DFT results

r²SCAN+rVV10 predicts that Pb3BiTe4 in Pm-3m has a cell volume V of 272.5 Å³, a number of formula units Z of 1 and a volume per atom of 34.06 Å³.
SevenNet-0 (machine-learned potential) predicts that Hf4Ta3NbRe4 in P2/m has a volume of the conventional unit cell (12 atoms) of 224.8 Å³ and a volume per atom of 18.73 Å³.
DFT-r2SCAN predicts that MnP-type iridium monosilicide has a conventional cell volume of 113.0 Å³, a number of formula units Z of 4 and a volume per atom of 14.12 Å³.
DFT-r2SCAN gives Ga2B3N4As in Imm2 a cell volume V (20 atoms) of 189.3 Å³.
DFT-r2SCAN predicts that W2Au3Zn in P4/mmm has a unit cell volume (Z = 1) of 96.15 Å³.
DFT-r2SCAN gives CaScIn in P63/mmc a volume of the conventional unit cell (Z = 2) of 159.4 Å³ and a volume per atom of 26.57 Å³.
DFT-r2SCAN predicts that Ba2OsC2 in Pnma has a cell volume (Z = 4) of 465.8 Å³.
PET-OMat-S (machine-learned potential) gives Sr3Ag2Sn2P4 in P-3m1 a volume of the conventional unit cell (11 atoms) of 279.0 Å³ and a volume per atom of 25.36 Å³.
r²SCAN+rVV10 gives CsYGeS4 in P2_1/m a unit cell volume (14 atoms) of 378.8 Å³.
r²SCAN+SOC gives Ta2Ti2GeSi in P4mm a conventional cell volume (6 atoms) of 94.88 Å³ and a volume per atom of 15.81 Å³.
DFT-PBE gives Hf2PtNiSi2 in P2_1/m a volume of the unit cell (12 atoms) of 185.5 Å³.
DFT-r2SCAN predicts that KCaAs in P4/nmm has a unit cell volume of 199.8 Å³ and a number of formula units Z of 2.
PW91 predicts that Mg6AsP3 in R-3m has a unit cell volume (hexagonal axes) of 668.6 Å³ and a number of atoms in the cell of 30.
DFT-PBEsol predicts that Hf2MoCN2 in P3m1 has a unit-cell volume (Z = 1) of 66.55 Å³.
r²SCAN+rVV10 gives Eu3Br5Cl in Imm2 a unit cell volume (Z = 2) of 566.6 Å³.
optB88-vdW gives 1T'-tantalum ditelluride in C2/m a volume of the unit cell of 490.0 Å³ and a number of formula units Z of 6.
DFT-r2SCAN gives In4AlN2As3 in Cm a cell volume V (Z = 2) of 437.4 Å³.
HSE03 gives MgZrPd2 in Fm-3m a unit cell volume of 277.3 Å³ and a number of atoms in the cell of 16.
DFT-PBE predicts that VCo2NiSi2 in Pmn2_1 has a unit cell volume (12 atoms) of 141.1 Å³.
DFT-PBEsol gives HgBaBi in P-6m2 a volume of the conventional unit cell (3 atoms) of 105.3 Å³.
DFT-r2SCAN gives LuScB8 in Pmc2_1 a unit cell volume (20 atoms) of 191.4 Å³.
DFT-r2SCAN gives Ag2HgSiSe2S2 in C2 a unit cell volume of 382.4 Å³ and a number of formula units Z of 2.
DFT-r2SCAN predicts that Ni2Ga2Al in P-3m1 has a volume of the conventional unit cell of 67.50 Å³, a number of formula units Z of 1 and a volume per atom of 13.50 Å³.
DFT-PBEsol gives Ni3Sb in Pm-3m a unit cell volume of 49.86 Å³, a number of formula units Z of 1 and a volume per atom of 12.46 Å³.
DFT-r2SCAN gives Pt2NiPdGe2 in P-4m2 a unit cell volume (6 atoms) of 87.26 Å³.
DFT-r2SCAN gives NiCuZn in P4mm a unit-cell volume (12 atoms) of 139.0 Å³ and a volume per atom of 11.58 Å³.
DFT-r2SCAN predicts that Mg2NbGa2B4 in P-3m1 has a cell volume (9 atoms) of 110.3 Å³ and a volume per atom of 12.26 Å³.
r²SCAN+rVV10 predicts that CaBi2HgO4 in P4/mmm has a cell volume V (8 atoms) of 144.7 Å³.
DFT-r2SCAN gives B20 ruthenium monosilicide a unit cell volume (8 atoms) of 104.1 Å³.
DFT-r2SCAN gives CaTiPt2Zn in I-4m2 a volume of the conventional unit cell of 190.6 Å³ and a number of atoms in the cell of 10.
DFT (LDA) gives ZrNiPdSi2 in I-4m2 a volume of the conventional unit cell of 142.5 Å³ and a number of formula units Z of 2.
DFT-r2SCAN gives AgAl3Sb2Te2 in P-4m2 a volume of the conventional unit cell of 240.9 Å³, a number of atoms in the cell of 8 and a volume per atom of 30.11 Å³.